First-principles data

Compound	Space group	Functional	Spin polarisation of the current [%]
Ca5Ga2N4	Cmce, no. 64	DFT (r2SCAN)	4